First-principles data

- Ti2Cr3Fe (space group R-3m): DFT (r2SCAN) enthalpy of formation 0.06 eV per atom